Simulation summary

We ran r2SCAN meta-GGA on Sr2AgAu2 in Immm and found that its small-sphere absorption in water over the 400–700 nm range is 33 μm²/μm³ and its small-sphere absorption in water over the 700–1350 nm range is 7.8 μm²/μm³.